Simulation summary

According to r²SCAN, Ag5Bi2F12 (C2/m) has a Curie temperature of 9.4 K, a T_ord (mean field) of 21 K, a Curie–Weiss temperature of 21 K and a total magnon bandwidth W_mag of 18 meV.
At the r²SCAN+U level, FeInCrF6 (C2) shows a Curie temperature of 7.3 K, a T_ord (mean field) of 26 K, a Curie–Weiss temperature of 25 K and a total magnon bandwidth W_mag of 8.0 meV.
At the r²SCAN+U level, O5V3 (P-1, triclinic) shows a Curie temperature of 131 K, a T_ord (mean field) of 213 K, a Curie–Weiss temperature of 178 K, a total magnon bandwidth W_mag of 157 meV, a D_sw of 72 meV Å² and a micromagnetic exchange constant of 1.8 pJ/m. Experiment gives O5V3 (monoclinic, high-temperature, C2/c) a Curie-Weiss temperature of -256 K (above the 430 K transition).
According to r²SCAN, F9K3Li2Sc (P-3m1, trigonal) has a Curie temperature of 137 K, a T_ord (mean field) of 345 K, a Curie–Weiss temperature of 345 K and a total magnon bandwidth W_mag of 921 meV.
At the r²SCAN+rVV10 level, BrF2Gd (R-3m, rhombohedral) shows a Curie temperature of 2.4 K, a T_ord (mean field) of 4.3 K, a Curie–Weiss temperature of 4.3 K and a total magnon bandwidth W_mag of 0.43 meV.
According to r²SCAN+U, Mg2O4V (I41/amd, tetragonal) has a Curie temperature of 3.0 K, a T_ord (mean field) of 4.0 K, a Curie–Weiss temperature of 4.0 K, a total magnon bandwidth W_mag of 4.5 meV, a D_sw of 6.8 meV Å² and a micromagnetic exchange constant of 0.04 pJ/m.
At the r²SCAN level, CuLa4Si3 (Pmm2, orthorhombic) shows a Curie temperature of 180 K, a T_ord (mean field) of 242 K, a Curie–Weiss temperature of 135 K and a total magnon bandwidth W_mag of 433 meV.
At the r²SCAN+U level, CrLuO4 (I4122, tetragonal) shows a Curie temperature of 55 K, a T_ord (mean field) of 77 K, a Curie–Weiss temperature of 77 K, a total magnon bandwidth W_mag of 73 meV, a D_sw of 115 meV Å² and a micromagnetic exchange constant of 0.61 pJ/m.